First-principles data

1. orthorhombic Mg2Ni2Ga (Immm): r2SCAN meta-GGA modulus of the nickel nuclear quadrupole coupling e²Qq/h 14.8 MHz, highest nuclear quadrupole resonance frequency of nickel 7.49 MHz, zz component of the Ga electric-field-gradient tensor in its principal axis system 13.4 ×10²¹ V/m², gallium electric field gradient (EFG) asymmetry parameter 0.64, modulus of the gallium nuclear quadrupole coupling e²Qq/h 55.6 MHz, highest nuclear quadrupole resonance frequency of gallium 29.6 MHz
2. orthorhombic NiPt6Al (Fmmm): r2SCAN meta-GGA modulus of the aluminum nuclear quadrupole coupling e²Qq/h 4.02 MHz, highest nuclear quadrupole resonance frequency of aluminum 1.17 MHz